Computed values

Mg₈Ag₂Sn in C2/m
functional: r2SCAN meta-GGA
unit cell volume: 485.1 Å³
number of atoms in the cell: 22
volume per atom: 22.05 Å³

Li₃CoO₃ in P1̄
functional: r²SCAN+U
unit-cell volume: 135.5 Å³
number of atoms in the cell: 14
volume per atom: 9.680 Å³